Computed values

* YCo₂NiGa₄ (R3̄m): PBEsol+DMFT Sommerfeld coefficient γ 15.096 mJ/(mol K²)
* W₂Ru₃Ir₃ (P6̄m2): PBEsol+DMFT Sommerfeld coefficient γ 9.000 mJ/(mol K²)
* Y2Rh2In (Immm): PBEsol+DMFT Sommerfeld coefficient γ 7.705 mJ/(mol K²)
* NbAlCo (P6₃/mmc): PBEsol+DMFT Sommerfeld coefficient γ 3.861 mJ/(mol K²)
* Fe7Ga (Fm-3m): PBEsol+DMFT Sommerfeld coefficient γ 231.92 mJ/(mol K²)
* BaPd₂InGe (P4/nmm), (100) facet, 6.7 Å film: PBEsol+DMFT Sommerfeld coefficient γ 6.180 mJ/(mol K²)
* TiNbMoZn (P4mm), (110) facet, 4.6 Å film: PBEsol+DMFT Sommerfeld coefficient γ 9.708 mJ/(mol K²)
* Ti₈C₂N (C2/m), (001) facet, 13.4 Å film: PBEsol+DMFT Sommerfeld coefficient γ 27.73 mJ/(mol K²)
* ZrTi₂Ag₃Zn₃In₃ (Cmm2): PBEsol+DMFT Sommerfeld coefficient γ 18.97 mJ/(mol K²)
* Co3MoN4 (Pmn21): PBEsol+DMFT Sommerfeld coefficient γ 15.496 mJ/(mol K²)
* RbCo₂P₂ (I4/mmm), on the lattice of CsCo2P2: PBEsol+DMFT Sommerfeld coefficient γ 6.240 mJ/(mol K²)
* corundum-type V2O3 (R-3c): PBEsol+DMFT Sommerfeld coefficient γ 77.70 mJ/(mol K²)
* Ti₂V₂CN₃ (R3̄m), (112̄0) facet, 4.4 Å film: PBEsol+DMFT Sommerfeld coefficient γ 11.320 mJ/(mol K²)
* beta-CoAl: PBEsol+DMFT Sommerfeld coefficient γ 2.098 mJ/(mol K²)
* Fe2CrCSn (P4/mmm): PBEsol+DMFT Sommerfeld coefficient γ 101.95 mJ/(mol K²)
* Hf5Ni3 (P4/mmm): PBEsol+DMFT Sommerfeld coefficient γ 18.560 mJ/(mol K²)